Computed values

| crystal | space group | system | method | remark | result |
|---|---|---|---|---|---|
| BaIr2B2 | I4/mmm, tetragonal | p-type conduction | r2SCAN + SOC | The undoped crystal's own electrons and holes change the coefficient by 10 μV/K or more up to 10²¹ per cm³ at 300 K, up to 10²¹ at 600 K and up to 10²¹ at 900 K, and the second set's often at heavier doping and lower temperature too. Those values hang on the overlap, and on giving electrons and holes the same relaxation time. r2SCAN can close a real gap. HSE06 gives these bands no gap | Seebeck coefficient α for a doping density of 1e+18/cm³ at 600 K 10 μV K⁻¹; Seebeck coefficient α for a doping density of 1e+19/cm³ at 600 K 10 μV K⁻¹; Seebeck coefficient α for a doping density of 1e+20/cm³ at 600 K 10 μV K⁻¹; Seebeck coefficient α for a doping density of 1e+21/cm³ at 600 K 9 μV K⁻¹ |
| Rb2C2O4 | Pbam, orthorhombic | n-type conduction | HSE06 + SOC | - | Seebeck coefficient α for a doping density of 1e+18/cm³ at 600 K -635 μV K⁻¹; Seebeck coefficient α for a doping density of 1e+19/cm³ at 600 K -437 μV K⁻¹; Seebeck coefficient α for a doping density of 1e+20/cm³ at 600 K -245 μV K⁻¹; Seebeck coefficient α for a doping density of 1e+21/cm³ at 600 K -92 μV K⁻¹ |
| SrZnBi2 | I4/mmm, tetragonal | p-type conduction | r2SCAN + SOC | The undoped crystal's own electrons and holes change the coefficient by 10 μV/K or more up to 10²⁰ per cm³ at 300 K, up to 10²¹ at 600 K and up to 10²¹ at 900 K, and the second set's often at heavier doping and lower temperature too. Those values, of which some even have their sign reversed, hang on the overlap, and on giving electrons and holes the same relaxation time. r2SCAN can close a real gap. HSE06 gives these bands no gap | Seebeck coefficient α for a doping density of 1e+18/cm³ at 600 K -46 μV K⁻¹; Seebeck coefficient α for a doping density of 1e+19/cm³ at 600 K -45 μV K⁻¹; Seebeck coefficient α for a doping density of 1e+20/cm³ at 600 K -32 μV K⁻¹; Seebeck coefficient α for a doping density of 1e+21/cm³ at 600 K 36 μV K⁻¹ |
| layered double perovskite Cs4CdSb2Cl12 | - | p-type conduction | r2SCAN + SOC | - | Seebeck coefficient α for a doping density of 1e+18/cm³ at 600 K 698 μV K⁻¹; Seebeck coefficient α for a doping density of 1e+19/cm³ at 600 K 500 μV K⁻¹; Seebeck coefficient α for a doping density of 1e+20/cm³ at 600 K 301 μV K⁻¹; Seebeck coefficient α for a doping density of 1e+21/cm³ at 600 K 99 μV K⁻¹ |
| Hf2TiPd4As4 | Pm, monoclinic | p-type conduction | HSE06 + SOC | - | Seebeck coefficient α for a doping density of 1e+18/cm³ at 600 K 9 μV K⁻¹; Seebeck coefficient α for a doping density of 1e+19/cm³ at 600 K 10 μV K⁻¹; Seebeck coefficient α for a doping density of 1e+20/cm³ at 600 K 23 μV K⁻¹; Seebeck coefficient α for a doping density of 1e+21/cm³ at 600 K 47 μV K⁻¹ |
| Ag3Sc3ZrS8 | R-3m, rhombohedral | n-type conduction | r2SCAN + SOC | The undoped crystal's own electrons and holes change the coefficient by 10 μV/K or more up to 10¹⁸ per cm³ at 900 K, and the second set's often at heavier doping and lower temperature too. Those values hang on the gap, and on giving electrons and holes the same relaxation time. r2SCAN usually makes a gap too narrow. HSE06 gives these bands a gap of 2.13 eV | Seebeck coefficient α for a doping density of 1e+18/cm³ at 600 K -736 μV K⁻¹; Seebeck coefficient α for a doping density of 1e+19/cm³ at 600 K -538 μV K⁻¹; Seebeck coefficient α for a doping density of 1e+20/cm³ at 600 K -344 μV K⁻¹; Seebeck coefficient α for a doping density of 1e+21/cm³ at 600 K -170 μV K⁻¹ |
| CuIn2PS2 | I-4m2, tetragonal | p-type conduction | r2SCAN + SOC | The undoped crystal's own electrons and holes change the coefficient by 10 μV/K or more up to 10¹⁸ per cm³ at 300 K, up to 10¹⁹ at 600 K and up to 10²⁰ at 900 K, and the second set's often at heavier doping and lower temperature too. Those values, of which some even have their sign reversed, hang on the gap, and on giving electrons and holes the same relaxation time. r2SCAN usually makes a gap too narrow. HSE06 gives these bands a gap of 0.97 eV | Seebeck coefficient α for a doping density of 1e+18/cm³ at 600 K -129 μV K⁻¹; Seebeck coefficient α for a doping density of 1e+19/cm³ at 600 K 204 μV K⁻¹; Seebeck coefficient α for a doping density of 1e+20/cm³ at 600 K 294 μV K⁻¹; Seebeck coefficient α for a doping density of 1e+21/cm³ at 600 K 135 μV K⁻¹ |
| AsS2 | P21, monoclinic | p-type conduction | r2SCAN + SOC | - | Seebeck coefficient α for a doping density of 1e+18/cm³ at 600 K 624 μV K⁻¹; Seebeck coefficient α for a doping density of 1e+19/cm³ at 600 K 427 μV K⁻¹; Seebeck coefficient α for a doping density of 1e+20/cm³ at 600 K 238 μV K⁻¹; Seebeck coefficient α for a doping density of 1e+21/cm³ at 600 K 88 μV K⁻¹ |
| ZnH4C4O4 | C2/c, monoclinic | n-type conduction | HSE06 + SOC | - | Seebeck coefficient α for a doping density of 1e+18/cm³ at 600 K -798 μV K⁻¹; Seebeck coefficient α for a doping density of 1e+19/cm³ at 600 K -599 μV K⁻¹; Seebeck coefficient α for a doping density of 1e+20/cm³ at 600 K -401 μV K⁻¹; Seebeck coefficient α for a doping density of 1e+21/cm³ at 600 K -203 μV K⁻¹ |
| Sc3O3(PO4) | R3m, rhombohedral | p-type conduction | r2SCAN + SOC | - | Seebeck coefficient α for a doping density of 1e+18/cm³ at 600 K 818 μV K⁻¹; Seebeck coefficient α for a doping density of 1e+19/cm³ at 600 K 619 μV K⁻¹; Seebeck coefficient α for a doping density of 1e+20/cm³ at 600 K 421 μV K⁻¹; Seebeck coefficient α for a doping density of 1e+21/cm³ at 600 K 226 μV K⁻¹ |
| Ba4Bi3SbO12 | C2/m, monoclinic | n-type conduction | r2SCAN + SOC | The undoped crystal's own electrons and holes change the coefficient by 10 μV/K or more up to 10¹⁸ per cm³ at 900 K, and the second set's often at heavier doping and lower temperature too. Those values hang on the gap, and on giving electrons and holes the same relaxation time. r2SCAN usually makes a gap too narrow. HSE06 gives these bands a gap of 1.33 eV | Seebeck coefficient α for a doping density of 1e+18/cm³ at 600 K -563 μV K⁻¹; Seebeck coefficient α for a doping density of 1e+19/cm³ at 600 K -370 μV K⁻¹; Seebeck coefficient α for a doping density of 1e+20/cm³ at 600 K -200 μV K⁻¹; Seebeck coefficient α for a doping density of 1e+21/cm³ at 600 K -66 μV K⁻¹ |
| TlClO3 | R3m, rhombohedral | n-type conduction | HSE06 + SOC | - | Seebeck coefficient α for a doping density of 1e+18/cm³ at 600 K -692 μV K⁻¹; Seebeck coefficient α for a doping density of 1e+19/cm³ at 600 K -494 μV K⁻¹; Seebeck coefficient α for a doping density of 1e+20/cm³ at 600 K -301 μV K⁻¹; Seebeck coefficient α for a doping density of 1e+21/cm³ at 600 K -138 μV K⁻¹ |
| TlInS2-III | P63/mmc, hexagonal | p-type conduction | HSE06 + SOC | - | Seebeck coefficient α for a doping density of 1e+18/cm³ at 600 K 551 μV K⁻¹; Seebeck coefficient α for a doping density of 1e+19/cm³ at 600 K 354 μV K⁻¹; Seebeck coefficient α for a doping density of 1e+20/cm³ at 600 K 164 μV K⁻¹ |
| PrAgSn | P63mc, hexagonal | n-type conduction | HSE06 hybrid DFT | - | Seebeck coefficient α for a doping density of 1e+18/cm³ at 600 K -25 μV K⁻¹; Seebeck coefficient α for a doping density of 1e+19/cm³ at 600 K -25 μV K⁻¹; Seebeck coefficient α for a doping density of 1e+20/cm³ at 600 K -28 μV K⁻¹; Seebeck coefficient α for a doping density of 1e+21/cm³ at 600 K -35 μV K⁻¹ |
| InGaTe3 | Cc, monoclinic | p-type conduction | HSE06 + SOC | - | Seebeck coefficient α for a doping density of 1e+18/cm³ at 600 K 499 μV K⁻¹; Seebeck coefficient α for a doping density of 1e+19/cm³ at 600 K 307 μV K⁻¹; Seebeck coefficient α for a doping density of 1e+20/cm³ at 600 K 153 μV K⁻¹; Seebeck coefficient α for a doping density of 1e+21/cm³ at 600 K 60 μV K⁻¹ |
| Ba2LaSbO6 | R-3 | holes | HSE06 + SOC | - | Seebeck coefficient α for a doping density of 1e+18/cm³ at 600 K 841 μV K⁻¹; Seebeck coefficient α for a doping density of 1e+19/cm³ at 600 K 642 μV K⁻¹; Seebeck coefficient α for a doping density of 1e+20/cm³ at 600 K 444 μV K⁻¹; Seebeck coefficient α for a doping density of 1e+21/cm³ at 600 K 245 μV K⁻¹ |
| HgP2 | R3m, rhombohedral | p-type conduction | HSE06 + SOC | - | Seebeck coefficient α for a doping density of 1e+18/cm³ at 600 K 487 μV K⁻¹; Seebeck coefficient α for a doping density of 1e+19/cm³ at 600 K 554 μV K⁻¹; Seebeck coefficient α for a doping density of 1e+20/cm³ at 600 K 359 μV K⁻¹; Seebeck coefficient α for a doping density of 1e+21/cm³ at 600 K 158 μV K⁻¹ |
| Ba2LaAg5Se6 | C2/m, monoclinic | n-type conduction | r2SCAN + SOC | - | Seebeck coefficient α for a doping density of 1e+18/cm³ at 600 K -575 μV K⁻¹; Seebeck coefficient α for a doping density of 1e+19/cm³ at 600 K -377 μV K⁻¹; Seebeck coefficient α for a doping density of 1e+20/cm³ at 600 K -183 μV K⁻¹; Seebeck coefficient α for a doping density of 1e+21/cm³ at 600 K -42 μV K⁻¹ |
| Pt3In7 | Im-3m, cubic | n-type conduction | HSE06 + SOC | - | Seebeck coefficient α for a doping density of 1e+18/cm³ at 600 K -3 μV K⁻¹; Seebeck coefficient α for a doping density of 1e+19/cm³ at 600 K -3 μV K⁻¹; Seebeck coefficient α for a doping density of 1e+20/cm³ at 600 K -2 μV K⁻¹; Seebeck coefficient α for a doping density of 1e+21/cm³ at 600 K 0 μV K⁻¹ |
| GaAsO4 | C2221, orthorhombic | n-type conduction | HSE06 + SOC | - | Seebeck coefficient α for a doping density of 1e+18/cm³ at 600 K -483 μV K⁻¹; Seebeck coefficient α for a doping density of 1e+19/cm³ at 600 K -288 μV K⁻¹; Seebeck coefficient α for a doping density of 1e+20/cm³ at 600 K -117 μV K⁻¹ |
| NaBeSb | P63/mmc, hexagonal | n-type conduction | r2SCAN + SOC | The undoped crystal's own electrons and holes change the coefficient by 10 μV/K or more up to 10¹⁸ per cm³ at 900 K, and the second set's often at heavier doping and lower temperature too. Those values hang on the gap, and on giving electrons and holes the same relaxation time. r2SCAN usually makes a gap too narrow. HSE06 gives these bands a gap of 1.27 eV | Seebeck coefficient α for a doping density of 1e+18/cm³ at 600 K -691 μV K⁻¹; Seebeck coefficient α for a doping density of 1e+19/cm³ at 600 K -493 μV K⁻¹; Seebeck coefficient α for a doping density of 1e+20/cm³ at 600 K -299 μV K⁻¹; Seebeck coefficient α for a doping density of 1e+21/cm³ at 600 K -131 μV K⁻¹ |
| orthorhombic CaCl2 | Pnnm | electrons | r2SCAN + SOC | - | Seebeck coefficient α for a doping density of 1e+18/cm³ at 600 K -605 μV K⁻¹; Seebeck coefficient α for a doping density of 1e+19/cm³ at 600 K -408 μV K⁻¹; Seebeck coefficient α for a doping density of 1e+20/cm³ at 600 K -226 μV K⁻¹; Seebeck coefficient α for a doping density of 1e+21/cm³ at 600 K -122 μV K⁻¹ |
| Li8SnO6 | R-3, rhombohedral | p-type conduction | HSE06 + SOC | - | Seebeck coefficient α for a doping density of 1e+18/cm³ at 600 K 852 μV K⁻¹; Seebeck coefficient α for a doping density of 1e+19/cm³ at 600 K 654 μV K⁻¹; Seebeck coefficient α for a doping density of 1e+20/cm³ at 600 K 456 μV K⁻¹; Seebeck coefficient α for a doping density of 1e+21/cm³ at 600 K 259 μV K⁻¹ |
| In2Se3 | Imm2, orthorhombic | n-type conduction | r2SCAN + SOC | The undoped crystal's own electrons and holes change the coefficient by 10 μV/K or more up to 10¹⁸ per cm³ at 900 K, and the second set's often at heavier doping and lower temperature too. Those values hang on the gap, and on giving electrons and holes the same relaxation time. r2SCAN usually makes a gap too narrow. HSE06 gives these bands a gap of 1.14 eV | Seebeck coefficient α for a doping density of 1e+18/cm³ at 600 K -335 μV K⁻¹; Seebeck coefficient α for a doping density of 1e+19/cm³ at 600 K -157 μV K⁻¹; Seebeck coefficient α for a doping density of 1e+20/cm³ at 600 K -51 μV K⁻¹ |